Calculated properties

compound & method & remark & result \\
\hline
melt-quenched amorphous W0.77Si0.05N0.18 & r²SCAN & a learned potential made the glass; some cells are partly ordered & specific heat capacity in the harmonic approximation at 100 K 0.0991 kJ/(kg K); specific heat capacity in the harmonic approximation at 150 K 0.123 kJ/(kg K); specific heat capacity in the harmonic approximation at 200 K 0.137 kJ/(kg K); specific heat capacity in the harmonic approximation at 250 K 0.146 kJ/(kg K); specific heat capacity in the harmonic approximation at 300 K 0.152 kJ/(kg K); specific heat capacity in the harmonic approximation at 400 K 0.160 kJ/(kg K) \\
a-Co0.51Fe0.17B0.32 & r²SCAN & a learned potential made the glass & specific heat capacity in the harmonic approximation at 100 K 0.224 kJ/(kg K); specific heat capacity in the harmonic approximation at 150 K 0.329 kJ/(kg K); specific heat capacity in the harmonic approximation at 200 K 0.398 kJ/(kg K); specific heat capacity in the harmonic approximation at 250 K 0.445 kJ/(kg K); specific heat capacity in the harmonic approximation at 300 K 0.477 kJ/(kg K); specific heat capacity in the harmonic approximation at 400 K 0.516 kJ/(kg K) \\
melt-quenched amorphous Sb0.05Te0.47S0.48 & r²SCAN+rVV10 & a learned potential made the glass & specific heat capacity in the harmonic approximation at 100 K 0.213 kJ/(kg K); specific heat capacity in the harmonic approximation at 150 K 0.250 kJ/(kg K); specific heat capacity in the harmonic approximation at 200 K 0.269 kJ/(kg K); specific heat capacity in the harmonic approximation at 250 K 0.280 kJ/(kg K); specific heat capacity in the harmonic approximation at 300 K 0.287 kJ/(kg K); specific heat capacity in the harmonic approximation at 400 K 0.295 kJ/(kg K) \\
melt-quenched amorphous SiCaOxNy (Si:Ca = 51:49, O:N = 61:39) & r²SCAN+rVV10 & a learned potential made the glass & specific heat capacity in the harmonic approximation at 500 K 0.889 kJ/(kg K); specific heat capacity in the harmonic approximation at 600 K 0.933 kJ/(kg K) \\
amorphous La40Sr36Zr24 oxide & r²SCAN+rVV10 & a learned potential made the glass & specific heat capacity in the harmonic approximation at 100 K 0.193 kJ/(kg K); specific heat capacity in the harmonic approximation at 150 K 0.273 kJ/(kg K); specific heat capacity in the harmonic approximation at 200 K 0.327 kJ/(kg K); specific heat capacity in the harmonic approximation at 250 K 0.363 kJ/(kg K); specific heat capacity in the harmonic approximation at 300 K 0.387 kJ/(kg K); specific heat capacity in the harmonic approximation at 400 K 0.415 kJ/(kg K) \\
melt-quenched amorphous Si–N–H (45 at.% Si, 15 at.% N and 40 at.% H, ρ = 2.065 g/cm³) & r²SCAN+rVV10 & a learned potential made the glass & specific heat capacity in the harmonic approximation at 500 K 1.17 kJ/(kg K); specific heat capacity in the harmonic approximation at 600 K 1.26 kJ/(kg K) \\
amorphous Ge36Sb31Te33 & r²SCAN+rVV10 & a learned potential made the glass & specific heat capacity in the harmonic approximation at 100 K 0.183 kJ/(kg K); specific heat capacity in the harmonic approximation at 150 K 0.208 kJ/(kg K); specific heat capacity in the harmonic approximation at 200 K 0.219 kJ/(kg K); specific heat capacity in the harmonic approximation at 250 K 0.225 kJ/(kg K); specific heat capacity in the harmonic approximation at 300 K 0.228 kJ/(kg K); specific heat capacity in the harmonic approximation at 400 K 0.231 kJ/(kg K) \\
amorphous Ba10Te90 oxide & r²SCAN+rVV10 & a learned potential made the glass & specific heat capacity in the harmonic approximation at 100 K 0.186 kJ/(kg K); specific heat capacity in the harmonic approximation at 150 K 0.252 kJ/(kg K); specific heat capacity in the harmonic approximation at 200 K 0.300 kJ/(kg K); specific heat capacity in the harmonic approximation at 250 K 0.335 kJ/(kg K); specific heat capacity in the harmonic approximation at 300 K 0.361 kJ/(kg K); specific heat capacity in the harmonic approximation at 400 K 0.394 kJ/(kg K) \\
amorphous Ti85Pb8Nb7 oxide & r²SCAN+rVV10 & a learned potential made the glass & specific heat capacity in the harmonic approximation at 500 K 0.680 kJ/(kg K); specific heat capacity in the harmonic approximation at 600 K 0.705 kJ/(kg K) \\
melt-quenched amorphous Ti0.61Zr0.39O2 & r²SCAN+rVV10 & a learned potential made the glass & specific heat capacity in the harmonic approximation at 100 K 0.207 kJ/(kg K); specific heat capacity in the harmonic approximation at 150 K 0.336 kJ/(kg K); specific heat capacity in the harmonic approximation at 200 K 0.438 kJ/(kg K); specific heat capacity in the harmonic approximation at 250 K 0.514 kJ/(kg K); specific heat capacity in the harmonic approximation at 300 K 0.570 kJ/(kg K); specific heat capacity in the harmonic approximation at 400 K 0.642 kJ/(kg K) \\
melt-quenched amorphous SiZrBOxNy (Si:Zr:B = 77:18:5, O:N = 74:26) & r²SCAN+rVV10 & a learned potential made the glass & specific heat capacity in the harmonic approximation at 100 K 0.214 kJ/(kg K); specific heat capacity in the harmonic approximation at 150 K 0.346 kJ/(kg K); specific heat capacity in the harmonic approximation at 200 K 0.458 kJ/(kg K); specific heat capacity in the harmonic approximation at 250 K 0.554 kJ/(kg K); specific heat capacity in the harmonic approximation at 300 K 0.633 kJ/(kg K); specific heat capacity in the harmonic approximation at 400 K 0.752 kJ/(kg K) \\
melt-quenched amorphous Al0.52Si0.35Hf0.13O1.74 & r²SCAN+rVV10 & a learned potential made the glass & specific heat capacity in the harmonic approximation at 100 K 0.197 kJ/(kg K); specific heat capacity in the harmonic approximation at 150 K 0.320 kJ/(kg K); specific heat capacity in the harmonic approximation at 200 K 0.425 kJ/(kg K); specific heat capacity in the harmonic approximation at 250 K 0.511 kJ/(kg K); specific heat capacity in the harmonic approximation at 300 K 0.581 kJ/(kg K); specific heat capacity in the harmonic approximation at 400 K 0.682 kJ/(kg K) \\
melt-quenched amorphous Si0.52Sr0.35Al0.13O1.585 & r²SCAN+rVV10 & a learned potential made the glass & specific heat capacity in the harmonic approximation at 100 K 0.250 kJ/(kg K); specific heat capacity in the harmonic approximation at 150 K 0.362 kJ/(kg K); specific heat capacity in the harmonic approximation at 200 K 0.451 kJ/(kg K); specific heat capacity in the harmonic approximation at 250 K 0.523 kJ/(kg K); specific heat capacity in the harmonic approximation at 300 K 0.581 kJ/(kg K); specific heat capacity in the harmonic approximation at 400 K 0.666 kJ/(kg K) \\
melt-quenched amorphous In0.56Sn0.24Zn0.2O1.52 & r²SCAN+rVV10 & a learned potential made the glass & specific heat capacity in the harmonic approximation at 500 K 0.439 kJ/(kg K); specific heat capacity in the harmonic approximation at 600 K 0.451 kJ/(kg K) \\
melt-quenched amorphous Al0.5Y0.5O1.5 & r²SCAN+rVV10 & a learned potential made the glass & specific heat capacity in the harmonic approximation at 100 K 0.206 kJ/(kg K); specific heat capacity in the harmonic approximation at 150 K 0.326 kJ/(kg K); specific heat capacity in the harmonic approximation at 200 K 0.421 kJ/(kg K); specific heat capacity in the harmonic approximation at 250 K 0.495 kJ/(kg K); specific heat capacity in the harmonic approximation at 300 K 0.550 kJ/(kg K); specific heat capacity in the harmonic approximation at 400 K 0.622 kJ/(kg K) \\
melt-quenched amorphous Al0.57Ti0.29Hf0.14O1.715 & r²SCAN+rVV10 & a learned potential made the glass & specific heat capacity in the harmonic approximation at 100 K 0.181 kJ/(kg K); specific heat capacity in the harmonic approximation at 150 K 0.308 kJ/(kg K); specific heat capacity in the harmonic approximation at 200 K 0.416 kJ/(kg K); specific heat capacity in the harmonic approximation at 250 K 0.502 kJ/(kg K); specific heat capacity in the harmonic approximation at 300 K 0.569 kJ/(kg K); specific heat capacity in the harmonic approximation at 400 K 0.657 kJ/(kg K) \\